cubic Li8I7Cl in Fm-3m, #225 by GGA-PBEsol => conduction-band effective mass 0.40 m_0